Simulation summary

Experiment gives CoSb (P63/mmc) a linear thermal expansion coefficient of 12.5 10⁻⁶/K (300 K) and a heat capacity of 51.2 J/(mol K) (290 to 373 K, mean over 17-100 C). At the PET-OMAD-S (machine-learned potential) level, NiAs-type CoSb shows a lowest ω_opt(Γ) (< 0 if imaginary) of 156.5 1/cm, an isotropically averaged linear thermal expansion coefficient (TEC) at 300 K of 9.287 10⁻⁶/K, a linear thermal expansivity normal to the c-axis at 300 K of 6.170 10⁻⁶/K, a linear thermal expansion coefficient parallel to the c axis at 300 K of 15.52 10⁻⁶/K, a mean Gruneisen parameter ⟨γ⟩ (300 K) of 1.582 and a constant-pressure heat capacity at 300 K of 47.64 J/(mol K).

According to DFT (PBEsol), Heusler SnRu2Hf in Fm-3m, No. 225 has a lowest ω_opt(Γ) (< 0 if imaginary) of 160.7 1/cm, an isotropically averaged linear thermal expansion coefficient (TEC) at 300 K of 6.796 10⁻⁶/K, a mean Gruneisen parameter ⟨γ⟩ (300 K) of 1.862, a constant-pressure heat capacity at 300 K of 95.60 J/(mol K) and an entropy at 298.15 K of 128.64 J/(mol K).